Formula, Symmetry, Functional, Result
Sc₃Tl₂InTe₆, "C2/m, no. 12", MS0, volume of the unit cell (24 atoms) 753.8 Å³
YScGe₂, "Amm2, no. 38", DFT-LDA, cell volume V (Z = 2) 158.3 Å³
La₂InAl, "P4/mmm, no. 123", DFT (PBEsol), unit cell volume 111.9 Å³; number of formula units Z 1; volume per atom 27.97 Å³
ZrTiN₂H₂, "P4mm, no. 99", DFT-LDA, cell volume V 60.22 Å³; number of formula units Z 1
Zn₇SeTe₆, "R3̄m, no. 166", DFT (PBE), volume of the unit cell (hexagonal axes) 979.7 Å³; number of formula units Z 3
La₃ZnCdSn₂, "Imm2, no. 44", DFT (PBEsol), unit cell volume (Z = 2) 399.2 Å³
InGa₂N₂As, "Imm2, no. 44", DFT (r2SCAN), conventional cell volume 191.5 Å³; number of formula units Z 2
Sr₄Pb₄Si₃Ge, "Pm, no. 6", DFT (r2SCAN), unit cell volume (12 atoms) 348.2 Å³
ethanedinitrile (C₂N₂), "Pbca, no. 61", HSE06+D3, unit cell volume (Z = 4) 278.7 Å³; volume per atom 17.42 Å³
Sc₃MnPb₂, "P3̄m1, no. 164", MACE-MPA-0 (machine-learned potential), volume of the conventional unit cell 134.5 Å³; number of formula units Z 1
Bi2S, P-3m1, r2SCAN+rVV10, unit cell volume 268.8 Å³; number of atoms in the cell 9
Hg₃ZnSTe₃, "R3m, no. 160", TPSSh, volume of the unit cell (hexagonal axes) 754.3 Å³; number of formula units Z 3
scandium orthoniobate (ScNbO₄), "I4₁md, no. 109", DFT (r2SCAN), volume of the conventional unit cell (24 atoms) 285.4 Å³; volume per atom 11.89 Å³
Mn₂NiGe₂, "Pmc2₁, no. 26", DFT (r2SCAN), unit cell volume 143.5 Å³; number of atoms in the cell 10
Sc₂Te₂Se, "C2/c, no. 15", r2SCAN+rVV10, cell volume V (20 atoms) 561.2 Å³; volume per atom 28.06 Å³
CuAsSe, "P3̄m1, no. 164", DFT (r2SCAN), unit cell volume 128.9 Å³; number of formula units Z 2
MgZn₃Ge₄Te₁₂, "Pm, no. 6", PET-OMAD-S (machine-learned potential), volume of the unit cell (20 atoms) 560.2 Å³; volume per atom 28.01 Å³
Li₄MgZnSiGeO₈, "Pm, no. 6", rigid-ion Morse (force field), unit cell volume 169.9 Å³; number of atoms in the cell 16
Pd5PtSb2, Pbam, DFT (PBEsol), volume of the unit cell 255.4 Å³; number of formula units Z 2
TiTaSi, "P4/nmm, no. 129", optB88-vdW, unit cell volume (6 atoms) 100.7 Å³
USn, R-3m, DFT (PBEsol), "volume of the conventional unit cell (hexagonal axes, 6 atoms) 136.2 Å³"
BaGaSiH, "P3m1, no. 156", DFT (r2SCAN), conventional cell volume 83.04 Å³; number of atoms in the cell 4
Ag₂CdGaF₈, "P2/m, no. 10", DFT (r2SCAN), volume of the unit cell (12 atoms) 172.2 Å³; volume per atom 14.35 Å³
LaZnGe, "P6₃/mmc, no. 194", DFT (PBE), cell volume 140.3 Å³; number of formula units Z 2